First-principles data

Rb2GeF6 (space group P4/mmm); DD-RSH-CAM with spin-orbit coupling; calculated excess of the least direct gap over the band gap by DD-RSH-CAM 0.00 eV
B₂AsP (space group I-42d); DD-RSH-CAM with spin-orbit coupling; calculated excess of the least direct gap over the band gap by DD-RSH-CAM 0.19 eV
Ca₆HfO₈ (space group Fm-3m); DD-RSH-CAM with spin-orbit coupling; calculated excess of the least direct gap over the band gap by DD-RSH-CAM 0.00 eV
LiAgBeSiTe₄ (space group I-4); DD-RSH-CAM with spin-orbit coupling; calculated excess of the least direct gap over the band gap by DD-RSH-CAM 0.32 eV
CaHgZn₂S₄ (space group I-42m); DD-RSH-CAM with spin-orbit coupling; calculated excess of the least direct gap over the band gap by DD-RSH-CAM 0.00 eV